First-principles data

SrSnS2 in Amm2, #38; AM05; mean atomic volume: 24 Å3/atom
Na2InAlS4 in I-4, #82; r2SCAN+rVV10; mean atomic volume: 24 Å3/atom